## CdInPS in R3m, In vacancy defect
r2SCAN+rVV10 with HSE06 band edges results
remark: further charges may be stable
(3+/1+) charge transition level above the VBM: 0.27 eV
(3+/1+) charge transition level below the CBM: 1.31 eV
(1+/1−) charge transition level above the VBM: 1.23 eV
(1+/1−) charge transition level below the CBM: 0.35 eV
(1−/2−) charge transition level above the VBM: 1.27 eV
(1−/2−) charge transition level below the CBM: 0.31 eV

## PdAg2Bi in F-43m
DFT-r2SCAN results
Im ε_inter at ħω = 0.5 eV: 7.9
Im ε_inter at ħω = 0.75 eV: 23
Im ε_inter at ħω = 1 eV: 56
Im ε_inter at ħω = 1.25 eV: 21
Im ε_inter at ħω = 1.5 eV: 28
Im ε_inter at ħω = 2 eV: 21

## Ca2Pd4ZnSi3 in P-4m2
DFT-r2SCAN results
shear modulus: 28.5 GPa
elastic modulus (E): 78.8 GPa
Poisson's coefficient ν: 0.38
crystallographic density Dx: 6.14 g/cm^3
K: 111 GPa
elastic anisotropy (universal index): 0.97

## Pb3Gd8O8 in C2/m
DFT-r2SCAN results
formation energy per atom: -2.83 eV atom⁻¹

## monoclinic gallium sesquioxide, N-Ga pair (N_{O}–Ga_{i})
DFT-HSE06 results
remark: shallow levels aren't counted
most negative thermodynamically stable charge state: 0 e

## NbW5Mo6 in Immm
DFT-HSE06 results
mean density of states in a window of roughly ±0.4 eV centred on EF: 0.361 states/eV per atom

## Cs2PdI2Br4 in I4/mmm, conduction electrons
HSE06 + SOC results
maximum S²σ/τ at 300 K: 16 ×10¹⁰ W/(m K² s)
maximum S²σ/τ at 600 K: 45 ×10¹⁰ W/(m K² s)
maximum S²σ/τ at 900 K: 71 ×10¹⁰ W/(m K² s)

## CsYbS2 in P6_3/mmc, at 600 K
r2SCAN+rVV10 results
lattice thermal conductivity along the a axis: 2.6 W/mK
κL,b: 2.6 W/mK
lattice thermal conductivity along [001]: 1.4 W/mK